DFT results

crystal  space group  experiment  functional  result
γ′-GaSe  R-3m  GaSe (phase not stated): refractive index 2.94 (at 589 nm), electronic permittivity 7.443 (high frequency), size of the birefringence 0.35 (at 1000 nm, approximate value)  r2SCAN+rVV10 shifted to the HSE06 gap  refractive index extrapolated to infinite wavelength 2.67; clamped-ion dielectric permittivity ε(∞) 7.15; optical constant n at 589 nm 2.89; static electronic birefringence 0.025; Δn(589 nm) 0.037; lowest photon energy with direct absorption coefficient α_dir ≥ 1 μm⁻¹ 1.94 eV
Al(001) on a molybdenum disilicide-type WSi2(101) substrate  -  -  r2SCAN+rVV10  W_sep 2.42 J m⁻²; adhesion work (no more than twice the surface energy of the metal) 2.39 J m⁻²; Young–Dupré contact angle 0 °; interface spacing 1.66 Å